Computed values

| Crystal | Symmetry | System | Method | Computed gap between filled and empty levels [eV] |
|---|---|---|---|---|
| Y3In3TiS8 | R-3m, rhombohedral | - | DFT-LDA | 0.087 |
| TaNb7As3P5 | C2, monoclinic | neutral V_As defect (next to 6 Nb), supercell of 32 atoms | r2SCAN-L | 0.000 |
| In3Ga3WO12 | R3, rhombohedral | neutral V_Ga defect, supercell of 38 atoms | r²SCAN | 0.526 |
| Ca3Bi2Sb | P-31m, trigonal | neutral Ca_Sb defect, supercell of 36 atoms | HSE | 0.000 |